Simulation summary

When V12Rh3Ga intermetallic (Pmmm) is calculated with r2SCAN meta-GGA, the ρ × λ (worst axis) is 29.7 ×10⁻¹⁶ Ω m².

When CaHfZr2N4 (calcium hafnium zirconium nitride) (Imma) is calculated with r2SCAN meta-GGA, the ρ × λ (worst axis) is 14.6 ×10⁻¹⁶ Ω m².